Simulation summary

The point defect S(O) in amorphous Y2O3 was studied in HSE06 (remark: this method failed its lab check; a learned potential made the glass; the carrier often lies away from the defect), where its σ[ε(0/-1)] over sites, level referenced to the VBM equals 0.14 eV.
Within r2SCAN, a (10-11)-oriented Ta3C surface (P63/mmc, hexagonal) is found to have a surface energy per unit area of 2.63 J m⁻².
Within rVV10, CsCl-type ammonium chloride (P-43m, cubic) is found to have a calculated band gap of 4.92 eV.
HoCoGe (Pnma, orthorhombic) was studied in r2SCAN, where its average Ho vibrational frequency ωav equals 106 cm⁻¹, its average Co vibrational frequency ωav equals 164 cm⁻¹ and its average Ge vibrational frequency ωav equals 176 cm⁻¹.
a (100)-oriented Fe2CuGe2 surface (Pmma, orthorhombic) (FeGe2-terminated, with FeCu beneath and, on the other side, FeCu-terminated, with FeGe2 beneath) was studied in r2SCAN, where its γ_avg equals 1.57 J m⁻² and its average isotropic surface stress (positive = tensile) equals 0.3 N/m.
Fe5SiB2 (I4/mcm, tetragonal) (double counting: fixed, bands: r2scan, kelvin: 600) was studied in r2SCAN+DMFT at 600 K with a fixed double counting, where its magnetic-ion contribution to the states at the poorer edge of the DMFT gap (0 if there is no gap or a wide band sets it) equals 0.00 % and its average long-lived magnetic moment of the Fe atoms from DMFT equals 0.76 μ_B.
SrCuScTe2Se (Cmcm, orthorhombic) was studied in r2SCAN+rVV10 and r2SCAN, where its mean LO phonon frequency ωLO equals 25 meV.
CaHfBr6 (P-31m, trigonal) was studied in r2SCAN+rVV10, where its average electron effective mass equals 1.60 m_0.
Sc2Mn2Sn2C (C2/m) was studied in r2SCAN, where its electric field gradient Vzz at Sc equals 3.65 ×10²¹ V/m², its asymmetry parameter of the electric field gradient at Sc equals 0.49, its abs(CQ) for Sc equals 19.4 MHz, its highest Sc NQR frequency equals 4.06 MHz, its electric field gradient Vzz at Mn equals -6.25 ×10²¹ V/m² and its asymmetry parameter of the electric field gradient at Mn equals 0.14.
Within HISS, the (11-20) surface of RuRhCoAl (P3m1) (4.1 Å film) is found to have a vacuum work function of 4.45 eV.
Holes in BeGeN2 (Pna21) was studied in HSE06 + SOC, where its Seebeck coefficient α for a doping density of 1e+18/cm³ at 900 K equals 753 μV/K, its Seebeck coefficient α for a doping density of 1e+19/cm³ at 900 K equals 555 μV/K, its Seebeck coefficient α for a doping density of 1e+20/cm³ at 900 K equals 359 μV/K and its Seebeck coefficient α for a doping density of 1e+21/cm³ at 900 K equals 176 μV/K.
Ta3Rh2Pt3 (Immm) was studied in r2SCAN, where its occupation n_5d per Ta atom equals 3.9, its tantalum 5d band centre (filled states only, Fermi level at zero) equals -2.95 eV, its occupation n_4d per Rh atom equals 8.2, its rhodium 4d band centre (filled states only, Fermi level at zero) equals -3.02 eV, its occupation n_5d per Pt atom equals 8.8 and its platinum 5d band centre (filled states only, Fermi level at zero) equals -4.25 eV.
Within r2SCAN, Sr2Au3GaGe4 (P-4m2, tetragonal) is found to have an average Bader charge of Sr of 1.44 e, an average Bader charge of Au of -0.94 e, an average Bader charge of Ga of 0.17 e and an average Bader charge of Ge of -0.06 e.
TlAgTiTe3 (P21/m, monoclinic) was studied in r2SCAN+rVV10, where its shear modulus μ equals 17 GPa and its Young's modulus E equals 45 GPa.
A 2D slab of TeAsCl (P3m1, trigonal) (1 layer) was studied in PET-MAD-S 1.6+D3(BJ) (machine-learned potential), where its E_form equals -0.28 eV atom⁻¹.
Hf3TaS6TeSe (Cm, monoclinic) was studied in rVV10, where its atomic volume equals 23.6 Å³/atom.
Within r2SCAN, Sr3CdSb2O9 (P-3m1, trigonal) is found to have an atomic volume of 13.8 Å³/atom.
Within r2SCAN+rVV10, CdSb2 (I4122, tetragonal) is found to have a κL along the highest-κ direction at 300 K (r2SCAN, BTE) of 2.50 W m-1 K-1.
Within RPA+ on r2SCAN's orbitals, O vacancy hopping in scandium oxide (bixbyite, q = +2) (remark: not checked against measurements) is found to have a single-hop energy barrier at the third-shortest hop distance of 2.84 Å of 0.61 eV.
Within r2SCAN, YTi4N6 (Cmcm, orthorhombic) is found to have a shear modulus μ of 159 GPa, a Young's modulus E of 391 GPa, a lateral contraction ratio ν of 0.23, a density of 5.24 g/cc, an inverse volume compressibility of 236 GPa and a universal anisotropy index (5G_V/GR + KV/KR − 6) of 0.13.
CaMgSc4S8 (R3m, rhombohedral) was studied in HSE06, where its high-frequency dielectric constant ε∞ equals 5.15, its index of refraction (n) equals 2.27, its double refraction equals 0.092, its normal-incidence reflectance below the band gap equals 0.151 and its clamped-ion polarisability equals 44.4 Å³ per formula unit.
MnFeNiSi (F-43m) was studied in r2SCAN, where its intraband plasma frequency equals 4.57 eV, its √⟨v_F²⟩ equals 5.43 ×10⁵ m/s, its ρ0 × λ equals 13.2 ×10⁻¹⁶ Ω m² and its transport spin polarization equals 100 %.
BaSr2CaS4 (P2/m, monoclinic) was studied in AM05, where its E_form equals -2.04 eV atom⁻¹.
Within r2SCAN+SOC, Li6TaBiO8 (Fmm2, orthorhombic) (-2% uniaxial strain along [010]) is found to have a strain energy of 1.815 meV/atom and a tension-positive uniaxial stress of -3.056 GPa.